First-principles data

At the PBEsol level, Nb2SiB2 (space group #127) shows a magnetic moment of 0.00 μB per formula unit.

According to r2SCAN0, Ni2HfGa (space group #225) has a magnetic moment of 0.21 μB per formula unit.

At the r2SCAN level, U2W2C3 (space group #12) shows a magnetic moment of 0.00 μB per formula unit.

According to PBEsol, SrCaMn2O6 (space group P4/mmm) (remark: not the ground state) has a magnetic moment of 6.0 μB per formula unit.

At the r2SCAN+rVV10 level, EuSnP (space group P4/nmm) shows a magnetic moment of 6.71 μB per formula unit.

At the r2SCAN level, tetragonal SrTiO3 shows a magnetic moment of 0.00 μB per formula unit.

According to TM, MnSe (space group P63/mmc) (remark: not the ground state) has a magnetic moment of 4.38 μB per formula unit.

At the r2SCAN level, RbMgCrI6 (space group P312) (remark: another spin order may be lower) shows a magnetic moment of 3.00 μB per formula unit.

At the r2SCAN+rVV10 level, BaCdSi4S10 (space group I-4) shows a magnetic moment of 0.00 μB per formula unit.

According to r2SCAN+D4, GeSb2Se4 (space group #160) has a magnetic moment of 0.00 μB per formula unit.

According to BLYP, Ni3Pd (space group I4/mmm) has a magnetic moment of 2.32 μB per formula unit.

According to HSE06, langasite-type Sr3Al3TaSi2O14 has a magnetic moment of 0.00 μB per formula unit.

At the PBEsol level, HgIn3 (space group #221) shows a magnetic moment of 0.00 μB per formula unit.

At the r2SCAN level, MnIrGe2 (space group #59) shows a magnetic moment of 3.18 μB per formula unit.

According to r2SCAN+rVV10, KPt2Te3 (space group #166) has a magnetic moment of 0.00 μB per formula unit.

At the r2SCAN+rVV10 level, Ba2Ag2Se3 (space group #166) shows a magnetic moment of 0.00 μB per formula unit.

At the r2SCAN level, MnNb2S6 (space group #12) (remark: not the ground state) shows a magnetic moment of 2.87 μB per formula unit.

According to PBEsol, CaCu5-type YNi5 has a magnetic moment of 1.49 μB per formula unit.

According to SOGGA, Fe5Sb4 (space group #87) has a magnetic moment of 7.47 μB per formula unit.

According to HSE06, BiAl(BO3)2 (space group #148) has a magnetic moment of 0.00 μB per formula unit.

At the r2SCAN+U level, SrMn3O4 (space group #9) shows a magnetic moment of 0.00 μB per formula unit.

At the r2SCAN level, CrV15Si8O56 (space group P1) (remark: the magnetic order is undecided) shows a magnetic moment of 1.00 μB per formula unit.

According to vdW-DF-cx, Ge2Te3 (space group P-31m) has a magnetic moment of 0.00 μB per formula unit.

At the r2SCAN level, PbCu5Pt2O12 (space group #201) shows a magnetic moment of 2.99 μB per formula unit.